DFT results

Calculations on Mn3Ni4Cu2Al3 in Immm, No. 71 with r²SCAN yield a magnetic moment of 1.09 μB per atom.
Calculations on KNa2Tl2 in R-3m, No. 166 with r²SCAN yield a magnetic moment of 0.00 μB per atom.
Calculations on Tb2PtAl6Si4 in R-3m with r²SCAN (remark: 4f moments left out) yield a magnetic moment of 0.00 μB per atom.
With r²SCAN, we obtain for RbAgPO4 in Pccm, No. 49 a magnetic moment of 0.00 μB per atom.
Calculations on SrPtP in P6_3/mmc, No. 194 with r²SCAN yield a magnetic moment of 0.00 μB per atom.
Calculations on perovskite KVF3 in Pm-3m, No. 221 with GGA-PBE yield a magnetic moment of 0.00 μB per atom.
With rev-vdW-DF2, we obtain for ZnCl2 in R-3m a magnetic moment of 0.00 μB per atom.
Calculations on CeRe2Si in Cmcm, No. 63 with GGA-PBE yield a magnetic moment of 0.00 μB per atom.
With r2SCAN+rVV10, we obtain for NaBO2 in P2_1, No. 4 a magnetic moment of 0.00 μB per atom.
With r²SCAN, we obtain for Sc6TlPbC2 in Fm-3m, No. 225 a magnetic moment of 0.00 μB per atom.
With HSE, we obtain for KCaCl3 in R3m, No. 160 a magnetic moment of 0.00 μB per atom.
With r²SCAN, we obtain for ThIn in Cmcm, No. 63 (remark: the magnetic order is undecided) a magnetic moment of 0.17 μB per atom.
Calculations on YRhB2 in Pnma, No. 62 with r²SCAN yield a magnetic moment of 0.00 μB per atom.
With r2SCAN+rVV10, we obtain for CsBeBN2 in Pmc21 a magnetic moment of 0.00 μB per atom.
With r²SCAN, we obtain for Ta2Ni4P in P4_2/mnm, No. 136 a magnetic moment of 0.00 μB per atom.
In experiments on Fe3Pt (Cu3Au type, Pm-3m), the saturation moment per atom is 2.24 μB (0 K, ordered state). Calculations on Fe3Pt in Fm-3m, No. 225 with r²SCAN yield a magnetic moment of 2.35 μB per atom.
With GGA-PBEsol, we obtain for CuAl2Se3I in Cm, No. 8 a magnetic moment of 0.00 μB per atom.
Calculations on perovskite InCrO3 with r2SCAN+U yield a magnetic moment of 0.00 μB per atom.
Calculations on Cr3AlC in Pm-3m, No. 221 with r²SCAN yield a magnetic moment of 1.40 μB per atom.
With r²SCAN, we obtain for TlInTeS in R3m, No. 160 a magnetic moment of 0.00 μB per atom.
With GGA-PBE, we obtain for DyPt2Ga in Pnma (remark: 4f moments left out) a magnetic moment of 0.00 μB per atom.
With r²SCAN, we obtain for CaRuRh in Cmcm, No. 63 a magnetic moment of 0.12 μB per atom.
Calculations on BaIr2 in Fd-3m, No. 227 with r²SCAN yield a magnetic moment of 0.18 μB per atom.
Calculations on Cs2AgAlF6 in P4/mmm with r²SCAN yield a magnetic moment of 0.00 μB per atom.
Calculations on TiV2CN2 in P-6m2, No. 187 with GGA-PBEsol yield a magnetic moment of 0.17 μB per atom.
Calculations on SO3I2Cl in C2/m with HSE06+D3 yield a magnetic moment of 0.00 μB per atom.
Calculations on CoTh2N3 in Immm, No. 71 with r2SCAN+rVV10 yield a magnetic moment of 0.00 μB per atom.
Calculations on LiCd2BrCl4 in P3m1, No. 156 with r2SCAN+D4 yield a magnetic moment of 0.00 μB per atom.
Calculations on W2V2S3Se5 in P3m1, No. 156 (fixed W2Mo2S3Se5 cell) with PBE+D3(BJ) yield a magnetic moment of 0.13 μB per atom.
Calculations on Li2HfF6 in P-31m, No. 162 with GGA-PBE yield a magnetic moment of 0.00 μB per atom.
Calculations on LiCoO2 in Pmmn with r²SCAN yield a magnetic moment of 0.00 μB per atom.
With r²SCAN, we obtain for RbNaFe2O4 in I-4 a magnetic moment of 0.00 μB per atom.